First-principles data

Sn2Ru2Sc (space group Pmmn, no. 59) was studied in r2SCAN meta-GGA, where its distance to the convex hull equals 90 meV/atom, its cohesive energy per atom equals 5.01 eV per atom, its N(EF) equals 0.57 per eV per atom, its band value of the electronic specific heat coefficient equals 6.75 mJ/(mol K²), its crystal density equals 8.41 g/cm³ and its spin-orbit-corrected formation energy per atom equals -0.383 eV per atom.
SnPtNi4 (space group P6/mmm, no. 191) was studied in r2SCAN meta-GGA, where its distance to the convex hull equals 131 meV/atom, its cohesive energy per atom equals 4.66 eV per atom, its N(EF) equals 1.14 per eV per atom, its band value of the electronic specific heat coefficient equals 16.14 mJ/(mol K²), its crystal density equals 11.77 g/cm³ and its spin-orbit-corrected formation energy per atom equals -0.065 eV per atom.
Within r2SCAN meta-GGA, Al2CuRh4Sc (space group P4/mmm, no. 123) is found to have a distance to the convex hull of 12 meV/atom, a cohesive energy per atom of 5.50 eV per atom, a N(EF) of 0.37 per eV per atom, a band value of the electronic specific heat coefficient of 7.04 mJ/(mol K²) and a crystal density of 8.62 g/cm³.
Within PBEsol+DMFT, MoW3C4 (space group Amm2, no. 38) is found to have a Sommerfeld constant of 3.192 mJ/(mol K²).
Within PBEsol+DMFT, Tl-2212 (Tl2Cu2CaBa2O8) ([100] axis strained uniaxially by +0.8%) is found to have a Sommerfeld constant of 5.00 mJ/(mol K²).
Ga4PtNi3 (space group R3, no. 146) was studied in r2SCAN meta-GGA, where its distance to the convex hull equals 16 meV/atom, its cohesive energy per atom equals 4.34 eV per atom, its N(EF) equals 0.29 per eV per atom, its band value of the electronic specific heat coefficient equals 5.52 mJ/(mol K²), its crystal density equals 10.38 g/cm³ and its spin-orbit-corrected formation energy per atom equals -0.456 eV per atom.
Within r2SCAN meta-GGA, ZrPaLi2S4 (space group P2/m, no. 10) is found to have a distance to the convex hull of 39 meV/atom, a cohesive energy per atom of 5.10 eV per atom, a N(EF) of 0.40 per eV per atom, a band value of the electronic specific heat coefficient of 7.52 mJ/(mol K²), a crystal density of 5.04 g/cm³ and a spin-orbit-corrected formation energy per atom of -1.724 eV per atom.
Within r2SCAN meta-GGA, RhFeCeSi2 (space group I-4m2, no. 119) is found to have a distance to the convex hull of 15 meV/atom, a cohesive energy per atom of 5.49 eV per atom, a N(EF) of 0.67 per eV per atom, a band value of the electronic specific heat coefficient of 7.85 mJ/(mol K²) and a crystal density of 7.19 g/cm³.
LaPo2 (space group P4/nmm, no. 129) was studied in r2SCAN+rVV10, where its distance to the convex hull equals 0.0 meV/atom, its cohesive energy per atom equals 4.41 eV per atom, its N(EF) equals 0.19 per eV per atom, its band value of the electronic specific heat coefficient equals 1.35 mJ/(mol K²), its crystal density equals 8.91 g/cm³ and its spin-orbit-corrected formation energy per atom equals -1.275 eV per atom.
Within harmonic phonons in HSE06 (as a correction to r2SCAN's), Pt3MgO6 (space group Cmmm, no. 65) (element: Mg) is found to have an upper-to-lower edge frequency ratio of the lowest phonon band gap (HSE06, 1 if no gap) of 1, a zero-point vibrational energy calculated with HSE06 of 77.6 meV/atom, a S_vib (298 K, HSE06) of 166 J/(mol K), a HSE06 harmonic constant-volume heat capacity CV at 298 K of 176 J/(mol K), a mean vibration frequency ⟨ω⟩ of magnesium atoms at the HSE06 level of 236 cm-1 and an average Mg force constant calculated with the HSE06 hybrid functional of 89 N/m.
cubic Laves phase Mn2Zr was studied in PBEsol+DMFT, where its Sommerfeld constant equals 28.737 mJ/(mol K²).
Hf3C2 (space group R-3m, no. 166) was studied in r2SCAN meta-GGA, where its distance to the convex hull equals 32 meV/atom, its cohesive energy per atom equals 7.76 eV per atom, its N(EF) equals 0.47 per eV per atom, its band value of the electronic specific heat coefficient equals 5.55 mJ/(mol K²), its crystal density equals 12.47 g/cm³ and its spin-orbit-corrected formation energy per atom equals -0.899 eV per atom.
Within r2SCAN meta-GGA, Pd3NiTi2ZrAs4 (space group Pm, no. 6) is found to have a distance to the convex hull of 35 meV/atom, a cohesive energy per atom of 4.73 eV per atom, a N(EF) of 0.17 per eV per atom, a band value of the electronic specific heat coefficient of 4.4 mJ/(mol K²) and a crystal density of 7.85 g/cm³.
PtCu7 (space group Fm-3m) was studied in r2SCAN meta-GGA, where its heat capacity at 50 K and constant volume equals 52.8 J/(mol K), its heat capacity at 100 K and constant volume equals 128.0 J/(mol K), its heat capacity at 200 K and constant volume equals 176.8 J/(mol K), its heat capacity at 298 K and constant volume equals 188.8 J/(mol K), its heat capacity at 600 K and constant volume equals 196.8 J/(mol K) and its heat capacity at 1000 K and constant volume equals 198.4 J/(mol K).
V2NbTi2B6 (space group Cmmm, no. 65) was studied in r2SCAN meta-GGA, where its distance to the convex hull equals 64 meV/atom, its cohesive energy per atom equals 6.56 eV per atom, its N(EF) equals 0.24 per eV per atom, its band value of the electronic specific heat coefficient equals 6.1 mJ/(mol K²) and its crystal density equals 5.59 g/cm³.
Within r2SCAN meta-GGA, Ga5InMg6 (space group Immm, no. 71) is found to have a distance to the convex hull of 45 meV/atom, a cohesive energy per atom of 2.36 eV per atom, a N(EF) of 0.33 per eV per atom, a band value of the electronic specific heat coefficient of 9.2 mJ/(mol K²) and a crystal density of 4.40 g/cm³.
Al4Ag8Ba (space group I4/mmm, no. 139) was studied in r2SCAN meta-GGA, where its distance to the convex hull equals 33 meV/atom, its cohesive energy per atom equals 3.17 eV per atom, its N(EF) equals 0.33 per eV per atom, its band value of the electronic specific heat coefficient equals 10.0 mJ/(mol K²) and its crystal density equals 7.53 g/cm³.
Within PBEsol+DMFT, Al2PdFe2B2 (space group Cmmm, no. 65) is found to have a Sommerfeld constant of 43.379 mJ/(mol K²).
ZrTi2Pd4As4 (space group Pm) was studied in r2SCAN meta-GGA, where its distance to the convex hull equals 2 meV/atom, its cohesive energy per atom equals 4.71 eV per atom, its N(EF) equals 0.16 per eV per atom, its band value of the electronic specific heat coefficient equals 4.1 mJ/(mol K²) and its crystal density equals 8.02 g/cm³.
Within r2SCAN meta-GGA, Ga7Zn3 (space group C2/m, no. 12) is found to have a distance to the convex hull of 124 meV/atom, a cohesive energy per atom of 2.30 eV per atom, a N(EF) of 0.33 per eV per atom, a band value of the electronic specific heat coefficient of 7.8 mJ/(mol K²) and a crystal density of 6.81 g/cm³.
Within PBEsol+DMFT, Rh2PtNiAl4 (space group R-3m) (+1.5% shear strain between [1-100] and [0001]) is found to have a Sommerfeld constant of 10.896 mJ/(mol K²).
Within r2SCAN meta-GGA, Al2Pd8Sc (space group Immm, no. 71) is found to have a distance to the convex hull of 53 meV/atom, a cohesive energy per atom of 4.73 eV per atom, a N(EF) of 0.31 per eV per atom, a band value of the electronic specific heat coefficient of 8.0 mJ/(mol K²) and a crystal density of 9.36 g/cm³.
Within r2SCAN meta-GGA, RuRhTe4 (space group P21/c, no. 14) is found to have a distance to the convex hull of 33 meV/atom, a cohesive energy per atom of 3.87 eV per atom, a N(EF) of 0.61 per eV per atom, a band value of the electronic specific heat coefficient of 8.64 mJ/(mol K²), a crystal density of 8.77 g/cm³ and a spin-orbit-corrected formation energy per atom of -0.389 eV per atom.
η-Ni2Nb4C was studied in r2SCAN meta-GGA, where its vibrational entropy at 50 K equals 11.9 J/(mol K), its vibrational entropy at 100 K equals 53.2 J/(mol K), its vibrational entropy at 200 K equals 133.0 J/(mol K), its vibrational entropy at 298 K equals 190.4 J/(mol K), its vibrational entropy at 600 K equals 303.1 J/(mol K) and its vibrational entropy at 1000 K equals 390.6 J/(mol K).